Calculated properties

monoclinic AgAl3O5 (C2/m, no. 12)
functional: DFT-r2SCAN
unit cell volume (Z = 4): 356.4 Å³
volume per atom: 9.900 Å³

orthorhombic Mg10GaAs (Amm2, no. 38)
functional: SevenNet-l3i5 (machine-learned potential)
remark: doubtful: it relaxed to a cell whose proportions differ from the given one's by over 8%
conventional cell volume (24 atoms): 521.3 Å³
volume per atom: 21.72 Å³

orthorhombic Ru3Co (Pmm2, no. 25)
functional: MACE-MPA-0 (machine-learned potential)
unit cell volume (Z = 1): 52.62 Å³

orthorhombic W3H8 (Cmmm, no. 65)
functional: PET-OMAD-S (machine-learned potential)
volume of the conventional unit cell: 178.9 Å³
number of atoms in the cell: 22

PtNiGeSi (Pm)
functional: PET-OMat-S (machine-learned potential)
volume of the conventional unit cell: 113.7 Å³
number of formula units Z: 2

CoGa4 (Im-3m)
functional: DFT-PBE
volume of the unit cell: 173.6 Å³
number of atoms in the cell: 10

trigonal KIrTe2 (P-3m1, no. 164)
functional: DFT-r2SCAN
conventional cell volume: 112.9 Å³
number of atoms in the cell: 4
volume per atom: 28.23 Å³

orthorhombic PbTiO3 (Amm2, no. 38)
functional: DFT-PBEsol
volume of the unit cell: 122.9 Å³
number of formula units Z: 2

tetragonal Sc2HfIn3 (P4/mmm, no. 123)
functional: PET-OMAD-S (machine-learned potential)
unit cell volume (Z = 1): 127.6 Å³

monoclinic Sr2MnSn2O8 (C2/m, no. 12)
functional: r²SCAN+U
cell volume (26 atoms): 363.7 Å³

trigonal InGaAl4P6 (P3m1, no. 156)
functional: GFN1-xTB (tight binding)
volume of the unit cell (Z = 1): 268.4 Å³

hexagonal LuIrAl (P-62m, no. 189)
functional: HSE12s+SOC
cell volume V (Z = 3): 164.9 Å³

triclinic Na4SiO4 (P-1, no. 2)
functional: DFT-PBE
unit cell volume (Z = 2): 237.8 Å³

orthorhombic RhTi6N4 (Cmcm, no. 63)
functional: DFT-r2SCAN
cell volume: 494.6 Å³
number of atoms in the cell: 44

monoclinic BaLaAuTe3 (P21/m, no. 11)
functional: PET-OMAD-S (machine-learned potential)
remark: doubtful: this method may have relaxed the cell to another structure than the given one
unit cell volume: 415.4 Å³
number of formula units Z: 2
volume per atom: 34.61 Å³

rhombohedral Y3AlN4 (R-3m, no. 166)
functional: SevenNet-l3i5+D3(BJ) (machine-learned potential)
cell volume (hexagonal axes, 24 atoms): 310.7 Å³
volume per atom: 12.95 Å³

monoclinic Zr2TiS3H3Br3 (Cm, no. 8)
functional: rev-vdW-DF2
unit-cell volume: 414.3 Å³
number of formula units Z: 2
volume per atom: 17.26 Å³

monoclinic C10H6N8 (P21/c, no. 14)
functional: r²SCAN+rVV10
cell volume V (48 atoms): 480.0 Å³

rhombohedral La2CuZn16 (R3m, no. 160)
functional: DFT-r2SCAN
unit cell volume (hexagonal axes, Z = 3): 920.5 Å³

Cd2Hg5Te7 (R3m)
functional: DFT-r2SCAN
unit cell volume (hexagonal axes, 42 atoms): 1490 Å³

LaYSc2 (Cmmm)
functional: DFT-r2SCAN
unit cell volume (Z = 2): 235.7 Å³

trigonal AlB2P3 (P3m1, no. 156)
functional: DFT-PBEsol
remark: doubtful: it relaxed to a cell whose proportions differ from the given one's by over 8%
unit cell volume (Z = 1): 85.36 Å³
volume per atom: 14.23 Å³

rhombohedral AlH3 (R-3c, no. 167)
functional: DFT-PBEsol
unit cell volume (hexagonal axes, 24 atoms): 191.4 Å³
volume per atom: 7.976 Å³

trigonal InAlSbAs (P3m1, no. 156)
functional: optB88-vdW
conventional cell volume: 120.1 Å³
number of atoms in the cell: 4
volume per atom: 30.03 Å³

monoclinic SnPbSi2Ge4 (Pm, no. 6)
functional: DFT-PBE
volume of the conventional unit cell: 420.9 Å³
number of atoms in the cell: 16

orthorhombic VO2 (Cmcm, no. 63)
functional: PET-OMat-S (machine-learned potential)
unit cell volume: 302.7 Å³
number of atoms in the cell: 24
volume per atom: 12.61 Å³

tetragonal SrYAg2 (P4/mmm, no. 123)
functional: DFT-PBEsol
unit-cell volume (Z = 1): 102.2 Å³
volume per atom: 25.56 Å³

monoclinic LiSbO2 (C2/c, no. 15)
functional: r²SCAN+rVV10
volume of the unit cell (16 atoms): 218.6 Å³

trigonal Cd2ZnS3 (P3m1, no. 156)
functional: PET-MAD-S 1.6 (machine-learned potential)
volume of the conventional unit cell (6 atoms): 140.1 Å³
volume per atom: 23.35 Å³

trigonal TiSnS4 (P-3m1, no. 164)
functional: r²SCAN+D3(BJ)
cell volume: 126.6 Å³
number of atoms in the cell: 6

hexagonal ZrWC2 (P-6m2, no. 187)
functional: DFT-PBEsol
unit cell volume: 46.10 Å³
number of atoms in the cell: 4

hexagonal Sc5Sb3S (P63/mcm, no. 193)
functional: DFT-r2SCAN
unit cell volume (Z = 2): 383.2 Å³